Simulation summary

formula & symmetry & functional & energy given off on taking up solid S by the RPA [eV per S atom] \\
\hline
C15 ZrMo$_2$ & Fd$\bar{3}$m & the RPA on a reaction (on r²SCAN's orbitals) & 3.29 \\